formula; space group; functional; result
Cd1 K2 S2 Se1 Sn1 Te1; Cm; r2SCANh; "conventional cell volume 468.0 Å³; number of atoms in the cell 16"
Cr1 Mn1 Si4; P2; r²SCAN; "unit cell volume 208.1 Å³; number of atoms in the cell 18"
Mo1 S3 Sn1 Te1; P3m1; PBE+D3(BJ); "volume of the conventional unit cell (6 atoms) 127.2 Å³; volume per atom 21.20 Å³"
stannite Cu₂HgGeTe₄; I4̄2m; HISS; cell volume (16 atoms) 454.9 Å³
Au1 Mn2 Si1; P4/mmm; LDA; unit cell volume (Z = 1) 49.83 Å³
Ru3 W1; Pmmn; GGA-PBEsol; "volume of the unit cell 111.1 Å³; number of atoms in the cell 8; volume per atom 13.89 Å³"
Pb1 S5 Sn4; R3̄m; mBEEF; "conventional cell volume (hexagonal axes) 752.6 Å³; number of formula units Z 3"
K1 Li1 Sn2; P1̄; r2SCAN+rVV10; cell volume V (32 atoms) 995.2 Å³